Simulation summary

the MgAg6Al3 (113) surface in P21/m was studied in DFT (r2SCAN), where its γ_surf equals 0.85 J/m^2.
Within r2SCAN shifted to the HSE06 gap, SrY2S4 in I-42d is found to have a refractive index in the long-wavelength limit of 2.51, a clamped-ion dielectric permittivity ε(∞) of 6.30, a refractive index at 589 nm of 2.66, a double refraction at long wavelengths of 0.004, a Δn(589 nm) of 0.004 and an Abbe number of 13.
Within r2SCAN+SOC, conduction electrons in Hf2TeS6 in C2/m is found to have a maximum PF/τ at 600 K with a Seebeck coefficient of at least 100 μV/K in magnitude of 17 ×10¹⁰ W/(m K² s).
β-NaFeO2-type LiGaSe2 was studied in r2SCAN+rVV10, where its net magnetic moment μ equals 0.00 μ_B/atom.
Within DFT (r2SCAN), Li(H2SeO3)(HSeO3) in Pc is found to have an electron DOS mass m_de of 2.7 mₑ, a N_C (300 K) of 1.1e+20 per cm³, an energy separation to the next conduction band of 0.11 eV, a hole eff. mass of 3.2 mₑ, a m_h* (DOS) of 3.1 mₑ and a hole effective density of states (Nv) at room temperature of 1.4e+20 per cm³.
Within DFT (r2SCAN), LiB in R-3m is found to have an atomic volume of 11.5 Å3/atom.
monoclinic Cu2GeS3 was studied in DFT (r2SCAN), where its crystal density equals 4.48 g/cm3, its energy above the convex hull of competing phases equals 9 meV per atom and its atomisation energy per atom equals 3.83 eV/atom. In experiments on it, the density is 4.36 g/cm³.
Within hybrid DFT (HSE06), Cs2KV3F12 in P-1 is found to have a size of the largest magnetic moment inside any vanadium atomic sphere of 1.52 Bohr magnetons.
Within MS0, a neutral missing aluminum atom (8-fold site) in Ru2CoAl3 in P4/mmm (24-atom cell, μ_i = μ_i(pure element)) is found to have an E_f of 5.08 eV.
Within hybrid DFT (HSE06), SrLuZn2Si2 in P-3m1 (on the lattice of SrLaZn2Si2) is found to have a DOS within ~0.2 eV of E_F of 0.374 states/eV per atom.
MnSb2F12 in P-1 was studied in r2SCAN+U+rVV10, where its elastic constant C11 equals 38.1 GPa, its elastic constant C12 equals 6.8 GPa, its elastic constant C13 equals 13.7 GPa, its elastic constant C22 equals 37.6 GPa, its elastic constant C23 equals 14.5 GPa and its elastic constant C33 equals 48.9 GPa.
Valence-band holes in CaCd2P2 in P-3m1 was studied in HSE06+SOC, where its absolute Seebeck coefficient S(T = 300 K) at doping level N = 1e+18 cm⁻³ equals 501 μV K⁻¹, its absolute Seebeck coefficient S(T = 300 K) at doping level N = 1e+19 cm⁻³ equals 309 μV K⁻¹, its absolute Seebeck coefficient S(T = 300 K) at doping level N = 1e+20 cm⁻³ equals 141 μV K⁻¹ and its absolute Seebeck coefficient S(T = 300 K) at doping level N = 1e+21 cm⁻³ equals 36 μV K⁻¹.
Within DFT (r2SCAN), YAgPb in P-62m is found to have an elastic shear modulus of 36.3 GPa, a Young's modulus E of 93.3 GPa, a Poisson's ratio ν of 0.29, a crystal density of 9.09 g/cm3, an incompressibility K of 72.4 GPa and an elastic anisotropy index Aᵁ of 0.27.
Within hybrid DFT (HSE06), a neutral Pd vacancy in K3PdH5 in P4/mbm (36-atom cell) is found to have a theoretical largest energy gap near the Fermi level of 3.181 eV and a theoretical energy gap between occupied and unoccupied states of 0.478 eV.
Within r2SCAN+U, the AlVO3 (010) surface in P-1 (O-terminated, with Al beneath, from the bulk band edges) is found to have a CBM depth below vacuum of 4.48 eV.
Within DFT (r2SCAN), Sc2Zr2Co2In5 in P2/m is found to have a maximum spin moment within an atomic sphere of 1.07 Bohr magnetons.